Compound, Space group, Functional, Remark, Result
Ta2Nb3Te4, #8, DFT-PBEsol, -, volume of the conventional unit cell (Z = 2) 381.1 Å³; volume per atom 21.17 Å³
CuIn2WO4, #2, DFT-r2SCAN, -, unit cell volume (Z = 10) 1107 Å³
Li2PdTe, #194, r²SCAN+rVV10, -, unit-cell volume (Z = 2) 147.6 Å³
HfVAl2, #123, DFT-r2SCAN, -, volume of the unit cell 66.60 Å³; number of atoms in the cell 4
UNi3Pt2, #44, DFT-r2SCAN, -, volume of the conventional unit cell 176.8 Å³; number of formula units Z 2
MnPtS4, #12, rev-vdW-DF2, -, volume of the unit cell (12 atoms) 213.2 Å³
Pb4SSe3, I4/mmm, DFT-r2SCAN, "doubtful: the cells may differ in a second way, such as a distortion that only some of them made, so their differences needn't come from the stated change", unit cell volume 913.8 Å³; number of atoms in the cell 32
thortveitite (scandium disilicate), -, rigid-ion Morse (force field), -, unit-cell volume 256.5 Å³; number of formula units Z 2
CsNpSeF2, #63, r²SCAN+rVV10, -, unit cell volume (Z = 4) 514.4 Å³; volume per atom 25.72 Å³
Ba7Ca2Si12O15(CN2)6N8, #1, PBE0, -, unit-cell volume 929.4 Å³; number of atoms in the cell 62
AlGeTe3, #36, rev-vdW-DF2, -, conventional cell volume (20 atoms) 608.3 Å³
SnHg3Se2Te2, C2/m, DFT-PBEsol, -, unit cell volume 412.3 Å³; number of atoms in the cell 16
Lu6ZnIn2, #189, DFT-PBEsol, -, unit cell volume (Z = 1) 222.5 Å³
ZrTi3Si3Ge, Pm, SG4, -, volume of the unit cell (8 atoms) 124.1 Å³
YCoPdGe2, #119, DFT-r2SCAN, -, unit cell volume 172.1 Å³; number of atoms in the cell 10
Mn6FeInO2, Fm-3m, DFT-r2SCAN, -, unit cell volume 551.2 Å³; number of formula units Z 4
Cs2TeF4, P4/mmm, r²SCAN+rVV10, -, cell volume V (Z = 1) 180.2 Å³
Sr2Cu4Ge3Sb, #115, DFT-r2SCAN, -, unit cell volume (Z = 1) 194.2 Å³; volume per atom 19.42 Å³
YPbGe, #6, DFT-r2SCAN, -, unit cell volume 150.4 Å³; number of formula units Z 2; volume per atom 25.07 Å³
HgZnSeTe, #9, Stillinger-Weber (force field), -, cell volume V 448.6 Å³; number of atoms in the cell 16
Cs5I4Br, #83, r²SCAN+rVV10, -, volume of the unit cell 450.8 Å³; number of formula units Z 1
Sr2InUS6, #146, r²SCAN+rVV10, -, "unit cell volume (hexagonal axes, Z = 3) 762.9 Å³; volume per atom 25.43 Å³"
Lu4CS3, #65, DFT-PBEsol, -, cell volume 286.3 Å³; number of atoms in the cell 16
AgTaSb2Te6, #2, r²SCAN+rVV10, -, unit cell volume (80 atoms) 2339 Å³
GaHfN2, P63mc, DFT-r2SCAN, -, cell volume (Z = 2) 96.16 Å³
infinite-layer CaFeO2, #123, DFT (LDA), -, unit cell volume 43.37 Å³; number of formula units Z 1
PdTeSe, P3m1, DFT-r2SCAN, -, conventional cell volume 67.63 Å³; number of atoms in the cell 3; volume per atom 22.54 Å³
LuZrZn6, #187, r²SCAN+D3(BJ)-ATM, -, unit-cell volume (Z = 1) 130.7 Å³; volume per atom 16.34 Å³
BaSe2S, #9, DFT-r2SCAN, doubtful: it relaxed to a cell whose proportions differ from the given one's by over 8%, unit cell volume (16 atoms) 542.8 Å³
Zr2SiC, #194, DFT-HSE06, -, unit cell volume 128.0 Å³; number of formula units Z 2; volume per atom 16.00 Å³
FeCoNi2, Pmm2, PET-OMat-S (machine-learned potential), -, volume of the unit cell (12 atoms) 132.0 Å³
GaAl4P3As2, #44, DFT-PBE, -, cell volume 438.0 Å³; number of formula units Z 2; volume per atom 21.90 Å³